Simulation summary

VMo4Si3, thin (101)-oriented layer, about 11 Å thick (on the ordered crystal's own axes), with Nb for the outermost Mo
functional: HISS
average DOS within approximately ±0.2 eV of the Fermi level: 0.473 states/eV per atom